First-principles data

Y₄Cu₄Se₃STe₄ (Pm) / DFT-PBEsol / unit-cell volume (16 atoms) 400.2 Å³ / volume per atom 25.01 Å³
MoSTe (P3̄m1) / PBE+D3(BJ) / unit-cell volume 245.2 Å³ / number of atoms in the cell 12
BaTlO₃ (Pm3̄m) / DFT-r2SCAN / unit-cell volume (5 atoms) 79.17 Å³
Y₆Cu₆InGe₂ (C2/m) / DFT-r2SCAN / unit-cell volume 605.1 Å³ / number of atoms in the cell 30 / volume per atom 20.17 Å³
Sr₃Ni₄Ge₄ (Immm) / DFT-r2SCAN / unit-cell volume 435.2 Å³ / number of formula units Z 2
Ba₂Ag₂AsSb (Amm2) / DFT-PBEsol / unit-cell volume 342.8 Å³ / number of formula units Z 2 / volume per atom 28.57 Å³
Mg3PtPd2 (P4/mmm) / DFT-r2SCAN / unit-cell volume (Z = 1) 93.51 Å³ / volume per atom 15.58 Å³
Ta₂Ru (P4/mmm) / WC / unit-cell volume 97.84 Å³ / number of formula units Z 2